Calculated properties

ZnMnSiO4 (Cmcm, orthorhombic)
functional: r²SCAN+U and HSE06
static dielectric constant κ: 11.2

amorphous C-Si (14 at.% Si, balance C, 2.737 g/cm3)
functional: r²SCAN+rVV10
remark: a learned potential made the glass
constant-volume specific heat (harmonic approximation, 500 K): 1.14 J/(g K)
constant-volume specific heat (harmonic approximation, 600 K): 1.27 J/(g K)

BaCaAu2Zn2 (P-3m1, trigonal)
functional: optB88-vdW
volume: 24.1 Å³/atom

YIn(BO3)2(10-14) slab (R-3, rhombohedral), top layer O, then O and YInB2O2, from the bulk band edges
functional: HSE06
CBM depth below vacuum: 2.11 eV

sodium germanate (Cmc21, orthorhombic), at T = 600 K
functional: r²SCAN
wavenumber below which vibrational modes carry 50% of the heat current: 59 cm-1
wavenumber below which vibrational modes carry 90% of the heat current: 205 cm-1

Sr4Cd4SiGe3 (I4mm), on the lattice of Ca4Cd4SiGe3
functional: GGA-PBEsol
DOS within ~0.4 eV of E_F: 0.268 states/eV per atom

Y3MnO6 (Cmc21, orthorhombic)
functional: r²SCAN+U
calculated electronic band gap: 1.56 eV

Sc2SnSe4 (C2/m, monoclinic)
functional: r²SCAN+rVV10
bulk elastic modulus: 50 GPa

In3O2F5 (Pnma, orthorhombic), at T = 600 K
functional: r²SCAN
lattice component of thermal conductivity (κ_l): 1.9 W m-1 K-1
κ_L (isotopically pure): 1.9 W m-1 K-1
lattice thermal conductivity κ_L for 100 nm grains: 1.8 W m-1 K-1
thermal diffusivity α (lattice only): 0.57 mm²/s
volumetric heat capacity at constant volume: 3.37 MJ/(m³ K)
heat-capacity-weighted anharmonic linewidth (% of frequency): 7.5

K3Cr(CO3)(PO4) (P21/m, monoclinic)
functional: HSE06
magnitude of the largest Cr magnetic moment within atomic spheres: 3.13 μB

tungsten dinitride (R-3m, rhombohedral)
functional: r²SCAN
mean nearest-neighbour distance: 2.094 Å
lattice constant a: 3.324 Å
lattice constant c: 9.185 Å
⟨d⟩ from the N site to its 3 NNs: 2.094 Å

BiIn17Mo3O36 (P1)
functional: HSE06
calculated electronic band gap: 2.71 eV

Cu2HgSnTe4 (I-42m, tetragonal)
functional: r²SCAN+rVV10
combined compliance S11 + S12 (0 K): 18.3 1/TPa
elastic compliance constant s13 at T = 0 K: -11.7 1/TPa
elastic compliance constant s33 at T = 0 K: 29.7 1/TPa

KC2N2I (C2/m)
functional: r²SCAN+rVV10
electron density-of-states effective mass: 1.8 m₀
effective conduction band density of states (300 K): 5.9e+19 per cm³
energy distance from the lowest conduction band to the next: 0.58 eV
hole effective mass m_p*: 1.9 m₀
DOS effective mass m*_DOS (holes): 2.8 m₀
effective density of states in the valence band at 300 K: 1.1e+20 per cm³

Si2N2O (Cmc21), C on N's site next to P on Si's site
functional: HSE06
defect magnetic moment μ in the q = +1 state: 1 μB
defect magnetic moment μ in the q = 0 state: 0 μB
defect magnetic moment μ in the q = -2 state: 0 μB

Ta2Ge (I4/mcm), (101) surface, 8.0 Å film
functional: r²SCAN
work function: 4.03 eV

KInNbCl6 (P-31c, trigonal)
functional: r²SCAN+rVV10
Nb atomic magnetic moment μ(Nb): 0.66 μB

Hg1201 (P4/mmm, tetragonal), at T = 300 K
functional: r²SCAN
median free path of the heat carriers: 26 nm
κ-weighted median phonon speed: 2.1 km s⁻¹
median relaxation time of heat-carrying phonons: 14 ps

La5GeBi2 (Pbam)
functional: r²SCAN+rVV10
maximum local spin magnetic moment μ_spin within a sphere: 0.06 μB

Tl5UTe5 (P-1)
functional: r²SCAN+rVV10
magnetic moment per atom: 0.00 Bohr magnetons per atom

Cu5Ga (Cmmm, orthorhombic)
functional: r²SCAN
DOS within ~0.2 eV of E_F: 0.298 states/eV per atom

LaCuAu2 (C2/c, monoclinic)
functional: r²SCAN
volume-normalised absorption cross-section of a small spherical particle in water over 400–700 nm: 18 μm²/μm³
volume-normalised absorption cross-section of a small spherical particle in water over 700–1350 nm: 6.8 μm²/μm³

CsIn4I5 (I4/m, tetragonal)
functional: SG4
hole effective mass (harmonic mean over directions): 0.699 m₀

YAu2Bi (Fm-3m, cubic)
functional: r²SCAN
real part of the relative permittivity at 633 nm: -8.7
optical dielectric constant (imaginary part, 633 nm): 22